Simulation summary

Task: estimate the r²SCAN result for the (0001) Cu7Ge surface in No. 187 (remark: on the Cu side of (0001), next to Cu).
Answer: H2 dissociation barrier starting from the gas-phase molecule at the r2SCAN level 0.44 eV, r²SCAN transition state energy for dissociative chemisorption of H2 0.44 eV and E_ads(dissociated H2, adjacent fragments, r2SCAN) -0.33 eV